triclinic Ir$_{2}$Cd$_{3}$H$_{12}$ (P1, #1) by r2SCAN -> E$_{f}$ -0.10 eV per atom
tetragonal LaNi$_{3}$Ga$_{4}$ (P4/mmm, #123) by r2SCAN -> imaginary part of the interband dielectric function at 0.5 eV 98, imaginary part of the interband dielectric function at 0.75 eV 43, imaginary part of the interband dielectric function at 1 eV 33, imaginary part of the interband dielectric function at 1.25 eV 23, imaginary part of the interband dielectric function at 1.5 eV 19, imaginary part of the interband dielectric function at 2 eV 15
monoclinic Cu$_{2}$Mn$_{3}$O$_{8}$ (C2/m, #12) by r2SCAN+U -> electron mass 5° off the a-axis 1.1 m_e, m$_{e}$*[010] 2.6 m_e, electron effective mass at 5° from the normal to the ab plane 7.0 m_e
rhombohedral K$_{5}$CuSb$_{2}$ (R$\bar{3}$m, #166), hole-type charge carriers by r2SCAN + SOC (remark: The undoped crystal's own electrons and holes change the coefficient by 10 μV/K or more up to 10¹⁸ per cm³ at 900 K, and the second set's often at heavier doping and lower temperature too. Those values hang on the gap, and on giving electrons and holes the same relaxation time. r2SCAN usually makes a gap too narrow. HSE06 gives these bands a gap of 1.34 eV) -> peak relaxation-time-normalized power factor at 300 K with S at least 100 μV K⁻¹ in absolute value 5.9 ×10¹⁰ W/(m K² s)
Y2Ag3Cd3 (R3m) by r2SCAN -> mean atoms-in-molecules (AIM) basin volume for Y 15.9 Å3, mean atoms-in-molecules (AIM) basin volume for Ag 23.6 Å3, mean atoms-in-molecules (AIM) basin volume for Cd 22.5 Å3
rhombohedral CuCoO$_{3}$(01$\bar{1}$2) surface (R$\bar{3}$, #148), 2 O termination above CuCo by r2SCAN+U -> shift of the outer O atoms toward the vacuum, relative to the slab midplane 0.01 Å
monoclinic MgV$_{2}$O$_{2}$F$_{6}$ (C2, #5) by r2SCAN+U -> Mg-site V$_{zz}$ 2.74 ×10²¹ V/m², electric field gradient asymmetry η at the magnesium nucleus 0.61, unsigned quadrupole coupling constant (QCC) of Mg 13.2 MHz, highest pure quadrupole resonance frequency of magnesium 3.73 MHz, V-site V$_{zz}$ 2.16 ×10²¹ V/m², electric field gradient asymmetry η at the vanadium nucleus 0.87
TiSi in contact with Si(001), with La segregated at the interface by r2SCAN -> interface energy per unit area 1.23 J/m²